Calculated properties

r2SCAN predicts that intermetallic La4AgAu3 in Pm has a 5d-projected electron count per Au site in the occupied bands of 9.5 and an Au 5d-band center vs. EF (occupied states) of -5.02 eV.

r2SCAN predicts that TiRhGe in Ima2 has a 4p-projected electron count per Ge site in the occupied bands of 3.1 and a Ge 4p-band center vs. EF (occupied states) of -3.90 eV.

r2SCAN+rVV10 gives C6H18CaN2O7 in C2/c a 2p-projected electron count per C site in the occupied bands of 2.6, an occupied C 2p band center relative to the valence band maximum of -4.48 eV, a 2p-projected electron count per O site in the occupied bands of 4.9, an occupied O 2p band center relative to the valence band maximum of -3.16 eV, a 2p-projected electron count per N site in the occupied bands of 4.1 and an occupied N 2p band center relative to the valence band maximum of -3.71 eV.

r2SCAN gives lithium uranium selenide (Li2USe3) in C2/m a 6d-projected electron count per U site in the occupied bands of 2.4, a 5f-projected electron count per U site in the occupied bands of 2.9, a U 5f-band center vs. EF (occupied states) of -1.05 eV, a 4p-projected electron count per Se site in the occupied bands of 4.7 and a Se 4p-band center vs. EF (occupied states) of -2.83 eV.